Computed values

Co3Al (Pm-3m) / r²SCAN / ΔE_hull: 107 meV per atom / cohesive energy of the solid: 4.60 eV atom⁻¹ / density of states at the Fermi level: 0.56 per eV per atom / unenhanced Sommerfeld coefficient γ: 5.32 mJ/(mol K²) / density: 7.34 g cm⁻³
V2FeNiIr2Al2 (P-4m2) / r²SCAN / ΔE_hull: 72 meV per atom / cohesive energy of the solid: 5.60 eV atom⁻¹ / density of states at the Fermi level: 0.68 per eV per atom / unenhanced Sommerfeld coefficient γ: 12.88 mJ/(mol K²) / density: 10.44 g cm⁻³ / DFT+SOC formation energy: -0.582 eV atom⁻¹
Hf4InSiC2 (P-6m2, No. 187) / r²SCAN / ΔE_hull: 90 meV per atom / cohesive energy of the solid: 6.79 eV atom⁻¹ / density of states at the Fermi level: 0.34 per eV per atom / unenhanced Sommerfeld coefficient γ: 6.40 mJ/(mol K²) / density: 11.07 g cm⁻³ / DFT+SOC formation energy: -0.828 eV atom⁻¹
CaHfSb2 (R-3m, No. 166) / r2SCAN, harmonic / upper bound over lower bound of the lowest forbidden phonon frequency range (DFT-r2SCAN, 1 if there is none): 1 / r2SCAN ZPE: 23.0 meV per atom / r2SCAN vibrational entropy at 298 K: 161.2 J/(mol K)
Zr3Ru2Cu (P4/mmm, No. 123) / r²SCAN / ΔE_hull: 26 meV per atom / cohesive energy of the solid: 6.10 eV atom⁻¹ / density of states at the Fermi level: 0.55 per eV per atom / unenhanced Sommerfeld coefficient γ: 7.80 mJ/(mol K²) / density: 8.62 g cm⁻³
Ga2TeS2 (I4_1md, No. 109) / r2SCAN+rVV10 / lattice vibrational entropy at 50 K: 24.5 J/(mol K) / lattice vibrational entropy at 100 K: 61.0 J/(mol K) / lattice vibrational entropy at 200 K: 121.0 J/(mol K) / lattice vibrational entropy at 298 K: 164.5 J/(mol K) / lattice vibrational entropy at 600 K: 247.0 J/(mol K) / lattice vibrational entropy at 1000 K: 309.5 J/(mol K)
Ba3Ca2Si2N6 (C2/c, No. 15) / r²SCAN / heat capacity Cv at 50 K: 57 J/(mol K) / heat capacity Cv at 100 K: 124 J/(mol K) / heat capacity Cv at 200 K: 204 J/(mol K) / heat capacity Cv at 298 K: 250 J/(mol K) / heat capacity Cv at 600 K: 299 J/(mol K) / heat capacity Cv at 1000 K: 315 J/(mol K)
YV6Ge6 (Immm, No. 71) / r²SCAN / ΔE_hull: 7 meV per atom / cohesive energy of the solid: 4.73 eV atom⁻¹ / density of states at the Fermi level: 0.32 per eV per atom / unenhanced Sommerfeld coefficient γ: 9.9 mJ/(mol K²) / density: 6.92 g cm⁻³
Sr3Mg7Au4 (C2/m, No. 12) / r²SCAN / ΔE_hull: 29 meV per atom / cohesive energy of the solid: 2.74 eV atom⁻¹ / density of states at the Fermi level: 0.53 per eV per atom / unenhanced Sommerfeld coefficient γ: 17.4 mJ/(mol K²) / density: 5.92 g cm⁻³ / DFT+SOC formation energy: -0.532 eV atom⁻¹
non-crystalline Si-Ca-O-N (cation ratio Si:Ca = 76:24, N/(N+O) = 0.18) / r2SCAN+rVV10 (remark: a learned potential made the glass) / S_vib(300 K): 1.77 k_B per atom / E_ZPE: 97.1 meV per atom
C4H6O6Zn (P21/c) / r2SCAN+rVV10 / lattice vibrational entropy at 50 K: 15 J/(mol K) / lattice vibrational entropy at 100 K: 54 J/(mol K) / lattice vibrational entropy at 200 K: 136 J/(mol K) / lattice vibrational entropy at 298 K: 204 J/(mol K) / lattice vibrational entropy at 600 K: 372 J/(mol K) / lattice vibrational entropy at 1000 K: 534 J/(mol K)
Ti5Nb2Mo2 (C2/m, No. 12) / r²SCAN / ΔE_hull: 25 meV per atom / cohesive energy of the solid: 5.32 eV atom⁻¹ / density of states at the Fermi level: 1.25 per eV per atom / unenhanced Sommerfeld coefficient γ: 26.46 mJ/(mol K²) / density: 6.77 g cm⁻³
Cr4GeS8 (F-43m, No. 216) / r²SCAN / heat capacity Cv at 50 K: 42 J/(mol K) / heat capacity Cv at 100 K: 134 J/(mol K) / heat capacity Cv at 200 K: 244 J/(mol K) / heat capacity Cv at 298 K: 283 J/(mol K) / heat capacity Cv at 600 K: 313 J/(mol K) / heat capacity Cv at 1000 K: 320 J/(mol K)
orthorhombic BaSi2 (Pnma) / r²SCAN / heat capacity Cv at 50 K: 27.0 J/(mol K) / heat capacity Cv at 100 K: 45.6 J/(mol K) / heat capacity Cv at 200 K: 61.8 J/(mol K) / heat capacity Cv at 298 K: 67.8 J/(mol K) / heat capacity Cv at 600 K: 72.9 J/(mol K) / heat capacity Cv at 1000 K: 74.1 J/(mol K)
hcp titanium (Ti), under biaxial strain of +1% in the (10-10) plane / PBEsol+DMFT / Sommerfeld parameter γ: 2.702 mJ/(mol K²); vs expt.: unstrained Ti (hex, P63/mmc): Sommerfeld coefficient 3.5 mJ/(mol K²)
HgVSeS (R3m, No. 160) / r2SCAN+rVV10 / ΔE_hull: 113 meV per atom / cohesive energy of the solid: 3.57 eV atom⁻¹ / density of states at the Fermi level: 0.35 per eV per atom / unenhanced Sommerfeld coefficient γ: 3.28 mJ/(mol K²) / density: 7.22 g cm⁻³ / DFT+SOC formation energy: -0.691 eV atom⁻¹
Hf6PdBi2 (P-62m) / r²SCAN / ΔE_hull: 0.0 meV per atom / cohesive energy of the solid: 5.52 eV atom⁻¹ / density of states at the Fermi level: 0.52 per eV per atom / unenhanced Sommerfeld coefficient γ: 11.07 mJ/(mol K²) / density: 13.43 g cm⁻³ / DFT+SOC formation energy: -0.297 eV atom⁻¹
Ba2CaPd3O6 (Fmmm) / r²SCAN / lattice vibrational entropy at 50 K: 37 J/(mol K) / lattice vibrational entropy at 100 K: 101 J/(mol K) / lattice vibrational entropy at 200 K: 215 J/(mol K) / lattice vibrational entropy at 298 K: 307 J/(mol K) / lattice vibrational entropy at 600 K: 496 J/(mol K) / lattice vibrational entropy at 1000 K: 643 J/(mol K)
K3Be2Cl8 (R-3m, No. 166) / r2SCAN+rVV10 / ΔE_hull: 78 meV per atom / cohesive energy of the solid: 3.46 eV atom⁻¹ / density of states at the Fermi level: 0.97 per eV per atom / unenhanced Sommerfeld coefficient γ: 29.6 mJ/(mol K²) / density: 2.18 g cm⁻³
SrP3 (C2/m, No. 12) / r²SCAN / heat capacity Cv at 50 K: 22.4 J/(mol K) / heat capacity Cv at 100 K: 48.8 J/(mol K) / heat capacity Cv at 200 K: 77.2 J/(mol K) / heat capacity Cv at 298 K: 88.0 J/(mol K) / heat capacity Cv at 600 K: 96.4 J/(mol K) / heat capacity Cv at 1000 K: 98.4 J/(mol K)
Ba4LaZr3O12 (Im-3m, No. 229) / r²SCAN / ΔE_hull: 102 meV per atom / cohesive energy of the solid: 6.52 eV atom⁻¹ / density of states at the Fermi level: 0.23 per eV per atom / unenhanced Sommerfeld coefficient γ: 10.6 mJ/(mol K²) / density: 6.00 g cm⁻³
V2PtN (P6_3/mmc, No. 194) / r²SCAN / ΔE_hull: 71 meV per atom / cohesive energy of the solid: 5.90 eV atom⁻¹ / density of states at the Fermi level: 0.64 per eV per atom / unenhanced Sommerfeld coefficient γ: 6.04 mJ/(mol K²) / density: 11.14 g cm⁻³ / DFT+SOC formation energy: -0.944 eV atom⁻¹
C2H13B11KNO (C2/m) / r2SCAN+rVV10 / lattice vibrational entropy at 50 K: 32 J/(mol K) / lattice vibrational entropy at 100 K: 78 J/(mol K) / lattice vibrational entropy at 200 K: 157 J/(mol K) / lattice vibrational entropy at 298 K: 241 J/(mol K) / lattice vibrational entropy at 600 K: 505 J/(mol K) / lattice vibrational entropy at 1000 K: 777 J/(mol K)
VNiGa(11-20) (P-6m2, No. 187), 4.1 Å thick layer / PBEsol+DMFT / Sommerfeld parameter γ: 22.266 mJ/(mol K²)
Fe3Ru3Ag (Pmm2) / PET-OMat, harmonic, at constant volume, on a structure that the potential relaxed and DFT didn't / constant-volume heat capacity CV at 298 K (MLIP, harmonic approximation): 162.4 J/(mol K)
La6N5S (C2/m, No. 12) / r²SCAN / ΔE_hull: 33 meV per atom / cohesive energy of the solid: 5.87 eV atom⁻¹ / density of states at the Fermi level: 0.18 per eV per atom / unenhanced Sommerfeld coefficient γ: 5.0 mJ/(mol K²) / density: 6.55 g cm⁻³
VMoPd10 (C2/m, No. 12) / PBEsol+DMFT / Sommerfeld parameter γ: 45.24 mJ/(mol K²)
Ba4Ga6O12S (I-43m) / r²SCAN / heat capacity Cv at 50 K: 126 J/(mol K) / heat capacity Cv at 100 K: 251 J/(mol K) / heat capacity Cv at 200 K: 389 J/(mol K) / heat capacity Cv at 298 K: 458 J/(mol K) / heat capacity Cv at 600 K: 536 J/(mol K) / heat capacity Cv at 1000 K: 559 J/(mol K)
Tl2MnOsO6 (Fm-3m, No. 225) / r2SCAN+U / ΔE_hull: 81 meV per atom / density of states at the Fermi level: 0.05 per eV per atom / unenhanced Sommerfeld coefficient γ: 1.2 mJ/(mol K²) / density: 9.34 g cm⁻³ / DFT+SOC formation energy: -1.220 eV atom⁻¹
NbNi2Zn (P4/mmm, No. 123) / r²SCAN / ΔE_hull: 46 meV per atom / cohesive energy of the solid: 4.52 eV atom⁻¹ / density of states at the Fermi level: 0.56 per eV per atom / unenhanced Sommerfeld coefficient γ: 5.24 mJ/(mol K²) / density: 8.94 g cm⁻³
Ni3Pb (Pm-3m, No. 221) / PBEsol+DMFT / Sommerfeld parameter γ: 9.452 mJ/(mol K²)
Co2HfSi2 (I4/mmm, No. 139), P = 4 GPa / PBEsol / wavenumber of the lowest-lying optical phonon at the Brillouin zone centre (negative if imaginary): 149.4 cm-1 / linear CTE α_avg (300 K): 6.870 10⁻⁶/K / Grüneisen constant γ at 300 K: 1.660 / Cp at 300 K: 107.70 J/(mol K) / S at 298.15 K: 118.60 J/(mol K)